We ran EAM (force field) on NiFe (Pm-3m) and found that its unit cell volume (2 atoms) is 21.66 Å³. We ran r2SCAN on triclinic barium indium zirconium selenide (BaIn2ZrSe6) (P-1) and found that its unit cell volume (Z = 6) is 1948 Å³ and its volume per atom is 32.47 Å³. We ran r2SCAN on Na2PtSe2 (Cmc21) and found that its unit cell volume is 450.6 Å³ and its number of atoms in the cell is 20. When trigonal barium strontium cobalt fluoride (BaSrCoF6) (P-31c) is calculated with r2SCAN+U, the unit cell volume (18 atoms) is 324.2 Å³ and the volume per atom is 18.01 Å³. When orthorhombic lanthanum tin silver nitride (LaSnAgN) (Cmcm) is calculated with PBEsol, the unit cell volume (Z = 4) is 308.3 Å³. We ran vdW-DF-C09 on C3IN (P21/m) (remark: doubtful: it relaxed to a cell whose proportions differ from the given one's by over 8%) and found that its cell volume V is 193.4 Å³ and its number of atoms in the cell is 10. When Ag6GeO4(SO4) (I41/amd) is calculated with r2SCAN, the volume of the unit cell is 891.5 Å³ and the number of atoms in the cell is 64. We ran PBEsol on orthorhombic Ti2PtSiGe (Pmc21) and found that its conventional cell volume is 149.6 Å³ and its number of atoms in the cell is 10. When MgCd3Te4 (P-43m) is calculated with r2SCAN+rVV10, the cell volume V is 274.6 Å³ and the number of atoms in the cell is 8. When tetragonal rubidium sodium gold oxide (Rb2NaAuO) (P4/mmm) is calculated with vdW-DF3-opt2, the cell volume (Z = 1) is 141.2 Å³ and the volume per atom is 28.23 Å³. We ran HSE06 on A15 niobium-tin (Pm-3n) and found that its unit cell volume is 147.1 Å³ and its number of formula units Z is 2. When TaNbSe5 (Pm) is calculated with MACE-MPA-0 (machine-learned potential), the unit cell volume is 197.8 Å³ and the number of formula units Z is 1. When monoclinic yttrium chloride (C2/m) is calculated with BLYP (remark: it relaxed far from the starting structure), the unit cell volume (16 atoms) is 944.8 Å³ and the volume per atom is 59.05 Å³. We ran r2SCAN on hexagonal niobium nickel silicide (Nb2Ni3Si) (P63/mmc) and found that its unit cell volume (Z = 2) is 155.2 Å³. We ran r2SCAN on hexagonal Sc15Si9C (P63mc) and found that its unit-cell volume is 949.0 Å³, its number of formula units Z is 2 and its volume per atom is 18.98 Å³. We ran vdW-DF-cx on orthorhombic intermetallic Mg5Ir6Al (Immm) and found that its cell volume (Z = 2) is 348.7 Å³. We ran HSE06 on MgHfTiAg (Cmm2) and found that its cell volume V (8 atoms) is 156.0 Å³. When cubic LaY3Po4 (Pm-3m) is calculated with r2SCAN, the volume of the conventional unit cell is 265.1 Å³ and the number of formula units Z is 1. We ran SevenNet-0 (machine-learned potential) on tetragonal TiNbSi2As2 (P4mm) and found that its unit cell volume (Z = 1) is 97.68 Å³ and its volume per atom is 16.28 Å³. When hexagonal TiClI3 (P63mc) is calculated with r2SCAN+D3(BJ), the unit-cell volume (10 atoms) is 414.7 Å³. We ran r2SCAN+rVV10 on rhombohedral lutetium indium gallium nitride (LuIn3GaN5) (R3m) and found that its unit-cell volume (hexagonal axes) is 444.9 Å³ and its number of formula units Z is 3. When monoclinic (NO2)B2F7 (C2/c) is calculated with r2SCAN+rVV10, the cell volume (Z = 4) is 603.4 Å³. We ran PBEsol on cubic indium gallium antimonide (InGa3Sb4) (P-43m) and found that its unit cell volume is 240.6 Å³ and its number of atoms in the cell is 8. We ran r2SCAN on orthorhombic lithium nickel nitride (LiNiN) (Pmc21) and found that its conventional cell volume (6 atoms) is 76.44 Å³. When Na2NiScO4 (P-1) is calculated with r2SCAN, the volume of the unit cell is 85.84 Å³ and the number of atoms in the cell is 8. We ran PET-OMat-S (machine-learned potential) on trigonal intermetallic CoAg2Al (P3m1) and found that its unit-cell volume (Z = 1) is 61.43 Å³ and its volume per atom is 15.36 Å³. When ScRu (R-3m) is calculated with PBE, the cell volume (hexagonal axes) is 99.45 Å³, the number of formula units Z is 3 and the volume per atom is 16.58 Å³. We ran vdW-DF-cx on Rh (P63/mmc) and found that its volume of the unit cell is 54.86 Å³ and its number of atoms in the cell is 4. We ran BEEF-vdW on orthorhombic Ca8N2Bi2TeSe (Amm2) and found that its conventional cell volume (28 atoms) is 751.3 Å³. We ran PET-MAD-S 1.6 (machine-learned potential) on zinc-blende germanium carbide and found that its cell volume V is 95.35 Å³, its number of formula units Z is 4 and its volume per atom is 11.92 Å³. When monoclinic CoAsO4 (P21/c) is calculated with PBE, the volume of the unit cell (Z = 2) is 111.7 Å³. When hexagonal scandium aluminum telluride (Sc2Al2Te5) (P63/mmc) is calculated with r2SCAN+D4, the volume of the unit cell (Z = 2) is 535.9 Å³ and the volume per atom is 29.77 Å³.